palladium monogermanide in P4/nmm by r²SCAN → unit cell volume (4 atoms) 62.92 Å³